Computed values

monoclinic NiPd$_5$C$_2$ (No. 5) by HSE06 hybrid DFT -> conventional cell volume 200.2 Å³, number of formula units Z 2, volume per atom 12.52 Å³
monoclinic InGa$_3$As$_4$ (No. 6) by r2SCAN+SOC -> conventional cell volume 192.9 Å³, number of atoms in the cell 8
tetragonal CuGeO$_3$ (No. 141) by r2SCAN+U+rVV10 -> conventional cell volume (Z = 16) 898.4 Å³
monoclinic GeSi$_3$O$_8$ (No. 12) by r2SCAN meta-GGA -> conventional cell volume (24 atoms) 196.0 Å³, volume per atom 8.167 Å³
hexagonal Ti$_2$Ge (No. 194) by r2SCAN meta-GGA -> conventional cell volume 93.72 Å³, number of atoms in the cell 6, volume per atom 15.62 Å³
LaBe2H7 (P1) by r2SCAN meta-GGA -> conventional cell volume 91.00 Å³, number of atoms in the cell 10, volume per atom 9.100 Å³
double perovskite Sr$_2$MgTeO$_6$ (No. 87) by HSE06 hybrid DFT -> conventional cell volume 248.2 Å³, number of atoms in the cell 20
trigonal NaPd$_2$S$_3$ (No. 164) by r2SCAN+rVV10 -> conventional cell volume (Z = 2) 237.5 Å³
rhombohedral GeSn$_5$C$_2$ (No. 160) by DFT (PBEsol) -> conventional cell volume (hexagonal axes) 520.7 Å³, number of atoms in the cell 24
orthorhombic BaNpO$_4$ (No. 57) by r2SCAN meta-GGA -> conventional cell volume 382.3 Å³, number of atoms in the cell 24
tetragonal Sc$_2$GaN$_3$ (No. 139) by DFT (PBEsol) -> conventional cell volume (Z = 2) 128.5 Å³, volume per atom 10.71 Å³
GeSSe (P3m1) by DFT-LDA -> conventional cell volume (Z = 1) 60.10 Å³, volume per atom 20.03 Å³
orthorhombic Y$_4$NiPd$_3$ (No. 25) by r2SCAN meta-GGA -> conventional cell volume 174.2 Å³, number of formula units Z 1
tetragonal Li$_2$CuF$_4$ (No. 91) by r2SCAN meta-GGA -> conventional cell volume 287.8 Å³, number of atoms in the cell 28, volume per atom 10.28 Å³
filled skutterudite LaFe$_4$Sb$_{12}$ by MACE-MPA-0 (machine-learned potential) -> conventional cell volume 763.2 Å³, number of formula units Z 2
tetragonal LiNi$_2$O(PO$_4$) (No. 109) by r2SCAN+U -> conventional cell volume (Z = 4) 366.5 Å³